DFT results

## calcium uranium nitride Ca<sub>3</sub>UN<sub>4</sub> [I4/mmm]
DFT (PBE) results
E<sub>form</sub>: -1.3 eV atom⁻¹